DFT results

When rhombohedral GeSe (R3m) is calculated with MACE-MPA-0 (machine-learned potential), the unit cell volume (hexagonal axes) is 141.1 Å³, the number of formula units Z is 3 and the volume per atom is 23.52 Å³.
When orthorhombic Be2AlSbTe2 (Imm2, No. 44) is calculated with r2SCAN+rVV10, the unit cell volume is 295.7 Å³ and the number of formula units Z is 2.
When CaNi2 (P6/mmm) is calculated with DFT (r2SCAN), the conventional cell volume is 53.16 Å³ and the number of atoms in the cell is 3.
We ran DFT (PBE) on CuPt-ordered GaSb0.5As0.5 and found that its cell volume (hexagonal axes, 12 atoms) is 323.0 Å³.
We ran DFT (PBE) on tetragonal CeB2C2 (P4/mbm, No. 127) and found that its unit cell volume is 108.9 Å³ and its number of formula units Z is 2.
When SrY2O4 (Cmcm) is calculated with DFT (PBEsol), the unit cell volume (28 atoms) is 408.0 Å³.
We ran HSE06+D3(BJ) on orthorhombic Ca4H2F2BrCl3 (Fmm2, No. 42) and found that its volume of the conventional unit cell (48 atoms) is 809.5 Å³.
When cubic Au2MoO4 (Fd-3m, No. 227) is calculated with DFT (r2SCAN), the volume of the unit cell is 832.9 Å³, the number of atoms in the cell is 56 and the volume per atom is 14.87 Å³.
We ran optB88-vdW on rhombohedral ordered ZnS0.5Se0.5 (R3m, No. 160) and found that its unit cell volume (hexagonal axes, 12 atoms) is 258.5 Å³.
When CuAlAsI (Pmm2) is calculated with hybrid DFT (HSE06), the unit cell volume (Z = 1) is 105.7 Å³.
We ran PET-OMat-S+D3(BJ) (machine-learned potential) on CuAu-ordered GaP0.5As0.5 (P-4m2, No. 115) and found that its unit cell volume (4 atoms) is 86.04 Å³.
When orthorhombic Sr3As2 (strontium arsenide) (Immm, No. 71) is calculated with DFT (PBEsol), the volume of the unit cell (10 atoms) is 390.2 Å³.
We ran rVV10 on monoclinic ordered PtTe0.25S0.75 (Pm, No. 6) and found that its volume of the unit cell (8 atoms) is 170.8 Å³.
We ran DFT (PBEsol) on orthorhombic Al2InGaSe4 (I222, No. 23) and found that its unit-cell volume (16 atoms) is 373.6 Å³.
We ran DFT (PBEsol) on triclinic C14H18Br2At2N2 (P-1, No. 2) (remark: doubtful: the cell isn't fully relaxed) and found that its conventional cell volume (38 atoms) is 503.7 Å³.
When rhombohedral Cd2Be4S5Se (R3m, No. 160) is calculated with LDA+U, the conventional cell volume (hexagonal axes, 36 atoms) is 626.9 Å³.
When Tb3Co2Ge4 (C2/m) is calculated with DFT (r2SCAN), the volume of the unit cell is 352.4 Å³ and the number of atoms in the cell is 18.
We ran DFT (r2SCAN) on monoclinic K3Ca2PuO6 (C2/m, No. 12) and found that its volume of the conventional unit cell (24 atoms) is 383.5 Å³.
When tetragonal Ag2HgI4 (silver mercury iodide) (I-4, No. 82) is calculated with DFT (r2SCAN), the unit-cell volume (14 atoms) is 533.3 Å³.
We ran PET-MAD-S 1.6 (machine-learned potential) on CuPtSb (F-43m) and found that its cell volume V is 224.9 Å³ and its number of atoms in the cell is 12.
We ran DFT (r2SCAN) on hexagonal Nb2Cu (P63/mmc, No. 194) and found that its volume of the conventional unit cell is 95.74 Å³ and its number of atoms in the cell is 6.
When antiperovskite Ca3NBi (Pm-3m, No. 221) is calculated with PET-OMAD-S (machine-learned potential), the volume of the unit cell (Z = 1) is 113.6 Å³.
We ran N12 on tetragonal Sc6InN7 (I4/mmm, No. 139) and found that its unit cell volume is 313.9 Å³ and its number of atoms in the cell is 28.
When tetragonal ScMgPt2Al (I-4m2, No. 119) is calculated with DFT (r2SCAN), the unit-cell volume (Z = 2) is 178.6 Å³.
We ran r2SCAN+D4 on monoclinic Ga3AsO6 (Pm, No. 6) and found that its unit cell volume is 373.2 Å³, its number of atoms in the cell is 30 and its volume per atom is 12.44 Å³.
When MgGeTeO6 (P312) is calculated with DFT (r2SCAN), the unit cell volume (Z = 1) is 88.83 Å³ and the volume per atom is 9.870 Å³.
We ran DFT (r2SCAN) on monoclinic Na3HO (P21/m, No. 11) and found that its cell volume V (10 atoms) is 142.1 Å³ and its volume per atom is 14.21 Å³.
We ran PET-OMAD-S (machine-learned potential) on monoclinic In5GaN3PAs2 (Cm, No. 8) and found that its unit-cell volume is 482.3 Å³ and its number of atoms in the cell is 24.
We ran SCAN on orthorhombic MgRuAl (Pmmm, No. 47) and found that its unit cell volume is 53.90 Å³, its number of atoms in the cell is 3 and its volume per atom is 17.97 Å³.
We ran DFT (r2SCAN) on orthorhombic NdGaO3 (neodymium gallate) (Pnma, No. 62) and found that its cell volume V (20 atoms) is 231.4 Å³.
We ran DFT (r2SCAN) on cubic CrMn2Pt (Fm-3m, No. 225) (remark: doubtful: the run may have ended in a false, metastable or unconverged electronic or spin state) and found that its unit cell volume (16 atoms) is 245.0 Å³ and its volume per atom is 15.31 Å³.
We ran DFT (r2SCAN) on Ni15Ti4O24 (P-3m1) and found that its cell volume is 428.3 Å³ and its number of formula units Z is 1.